{"formula": "AgCuPS4", "sg": "I-4", "xc": "PET-OMat-S (machine-learned potential)", "cell volume V [Å³]": 308.0, "number of formula units Z": 2, "volume per atom [Å³]": 22.00}